DFT results

compound	symmetry	theory	onset of interband transitions [eV]	solar-weighted absorptance of an optically thick sample [%]	T_lum (film thickness 10 nm) [%]	bandwidth of hyperbolic dispersion [eV]	⟨ε2^inter⟩ (800–2500 nm)
Cu₄SiP₁₀	R3m	r²SCAN	0.86	59	30	0.00	2.9